Simulation summary

At the r²SCAN level, AuAlSn (P4/nmm) shows a nearest neighbours (Au–Al) of 2.61 Å and a nearest neighbours (Au–Sn) of 2.92 Å.
At the vdW-DF3-opt2 level, the (010) face of NiPSc (Pnma) (3.7 Å thick film) (remark: doubtful: it includes the strain energy of another functional's geometry) shows a surface energy of 2.1 J/m2.